Simulation summary

VCo2Pt8 [C2/m] by DFT-r2SCAN -> on-site magnetic moment m_V -1.45 μB, on-site magnetic moment m_Co 2.17 μB
triclinic LiZnI$_3$ [P$\bar{1}$] by r2SCAN+rVV10 -> layer exfoliation energy 9.8 meV/Å^2, E$_{exf}$ 49 meV atom⁻¹, exfoliation energy E$_{exf}$ referenced to a more stable stacking sequence 10.9 meV/Å^2
tetragonal LaPdPt$_2$ [P4/mmm] by DFT-r2SCAN -> R(450 nm) 51 %, R(550 nm) 54 %, R(633 nm) 51 %, R(650 nm) 51 %
Mn13FeSi2O22 [P-3m1] by DFT-HSE06 -> computed band-gap energy 0.00 eV
Sn3Pb3Si4Ge2 [Cm] by DFT-r2SCAN -> ΔH$_f$ 0.20 eV atom⁻¹
BeCdSi2As4 [I-4] by DFT (LDA) -> lowest optical phonon frequency at Γ (imaginary shown as negative) 73.53 1/cm
tetragonal Ag$_2$MgSnSe$_4$ [P$\bar{4}$2m] by perturbation theory (r2SCAN) -> AMSET input high-frequency relative permittivity 7.9
PmDyV2O8 [I-4m2] by DFT-r2SCAN (remark: 4f levels left out) -> energy above the convex hull 5 meV atom⁻¹, density 5.40 g/cc
trigonal KSrScBr$_6$ [P$\bar{3}$1c] by r2SCAN+rVV10 -> effective mass of holes in the a–b plane 14 m₀, m$_h$* along c 1.5 m₀
Cmcm YGe(111) on P42/mnm MgTa2O6(101) by r2SCAN+rVV10 (remark: this method failed a lab check: work of separation) -> interfacial work of separation 1.32 J m-2
monoclinic AgCrF$_4$ [P2$_1$/c], (001) face, terminated by F over F and AgCr by r2SCAN+U -> onset of empty surface states below the bulk CB edge 0.20 eV, mean tensile surface stress (τ$_{11}$ + τ$_{22}$)/2 0.6 N/m
tetragonal CaSeO$_4$ [I4$_1$/a], F on the O site (F$_{O}$) by DD-RSH-CAM -> ε(+/0) − E$_v$ 4.23 eV, E$_c$ − ε(+/0) 3.89 eV, ε(0/-) − E$_v$ 4.26 eV, E$_c$ − ε(0/-) 3.86 eV
trigonal ordered InAs$_{0.75}$Sb$_{0.25}$ [P3m1] by PET-OMat-S (machine-learned potential) -> ΔH$_f$ -0.18 eV atom⁻¹
Sn3S5Se [R3] by rVV10 -> directional harmonic mean hole mass ⟨1/m$_h$*⟩⁻¹ 0.676 m₀, Voigt–Reuss–Hill shear modulus 19.95 GPa, VRH Young's modulus 50.51 GPa, C$_{11}$ 110.3 GPa, C$_{12}$ 32.02 GPa
melt-quenched amorphous 58.7In$_2$O$_3$-28.6WO$_3$-12.7ZnO (mol%) by r2SCAN+rVV10 (remark: a learned potential made the glass; this method failed its lab check; its conductivities tend to be low) -> κ$_{AF}$ at 100 K 0.413 W m-1 K-1, κ$_{AF}$ at 150 K 0.534 W m-1 K-1, κ$_{AF}$ at 200 K 0.616 W m-1 K-1, κ$_{AF}$ at 250 K 0.673 W m-1 K-1, κ$_{AF}$ at 400 K 0.761 W m-1 K-1, κ$_{AF}$ at 500 K 0.787 W m-1 K-1
monoclinic La$_3$CBr$_5$ [C2/c] by r2SCAN+rVV10 -> n-type DOS effective mass 1.3 m₀, effective density of states at the conduction band edge at 300 K 3.8e+19 cm^-3, energy difference between the first and second conduction bands 0.03 eV, effective mass of holes 9.6 m₀, m*$_{DOS}$,h 8.7 m₀, effective density of states in the valence band at 300 K 6.5e+20 cm^-3
Ca2Mn3O8 [C2/m], at 600 K by r2SCAN+U -> median mean free path of heat-carrying phonons 27 nm, v$_{median}$ of heat-carrying phonons 4.0 km s⁻¹, median relaxation time τ of the heat carriers 5.5 ps
PtAuCuZn [Pmmm] by SevenNet-l3i5 (machine-learned potential) -> lowest optical phonon frequency at Γ (imaginary shown as negative) 74.43 1/cm
SrSbO2Cl [Cmcm], (100) surface, 5.6 Å film by vdW-DF2 (remark: doubtful: it includes the strain energy of another functional's geometry) -> surface formation energy 0.82 J m-2
ZrSe3 [Cmcm], -3% biaxial strain in the (010) plane, other dimensions held by HSE06+D3(BJ) (remark: doubtful) -> computed lowest direct band-gap energy E$_{dir}$ 0.898 eV
orthorhombic SrGa$_2$Sn$_4$ [Cmmm] by DFT-r2SCAN (remark: elastically unstable) -> density 6.06 g/cc
tetragonal LuSc$_3$S$_4$F$_4$ [I4mm], (110)-plane biaxial strain: +1.5% by DFT-r2SCAN (remark: without LO-TO splitting) -> ω$_{max}$(Γ) 423 1/cm
cubic CaH$_2$ [Fm$\bar{3}$m], initial structure: fluorite by DFT (LDA) -> E − E$_{rutile}$ -123.6 meV atom⁻¹
monoclinic MnTi$_2$Te$_4$ [C2/m] by DFT-r2SCAN -> ΔH$_f$ -0.79 eV atom⁻¹